Computed values

With HSE06+SOC, we obtain for p-type conduction in silicon disulfide (SiS2) [P2_1/c] a Seebeck coefficient at 900 K (doping 1e+18 per cm³) of 808 μV/K, a Seebeck coefficient at 900 K (doping 1e+19 per cm³) of 610 μV/K, a Seebeck coefficient at 900 K (doping 1e+20 per cm³) of 412 μV/K and a Seebeck coefficient at 900 K (doping 1e+21 per cm³) of 214 μV/K. Calculations on p-type conduction in TbMoO4Cl [C2/m] with r2SCAN+SOC yield a Seebeck coefficient at 900 K (doping 1e+18 per cm³) of 765 μV/K, a Seebeck coefficient at 900 K (doping 1e+19 per cm³) of 566 μV/K, a Seebeck coefficient at 900 K (doping 1e+20 per cm³) of 367 μV/K and a Seebeck coefficient at 900 K (doping 1e+21 per cm³) of 160 μV/K. With HSE06+SOC, we obtain for electron transport in ordered Ba0.75Ca0.25O [Amm2] a Seebeck coefficient at 900 K (doping 1e+18 per cm³) of -657 μV/K, a Seebeck coefficient at 900 K (doping 1e+19 per cm³) of -460 μV/K, a Seebeck coefficient at 900 K (doping 1e+20 per cm³) of -272 μV/K and a Seebeck coefficient at 900 K (doping 1e+21 per cm³) of -124 μV/K. With r2SCAN+SOC, we obtain for electron transport in intermetallic HoMgIn [P-62m] (remark: The undoped crystal's own electrons and holes change the coefficient by 10 μV/K or more up to 10²¹ per cm³ at 300 K, up to 10²¹ at 600 K and up to 10²¹ at 900 K, and the second set's often at heavier doping and lower temperature too. Those values hang on the overlap, and on giving electrons and holes the same relaxation time. r2SCAN can close a real gap. In the DFT code and without spin-orbit coupling, HSE06 gives these bands no gap) a Seebeck coefficient at 900 K (doping 1e+18 per cm³) of -28 μV/K, a Seebeck coefficient at 900 K (doping 1e+19 per cm³) of -28 μV/K, a Seebeck coefficient at 900 K (doping 1e+20 per cm³) of -30 μV/K and a Seebeck coefficient at 900 K (doping 1e+21 per cm³) of -40 μV/K.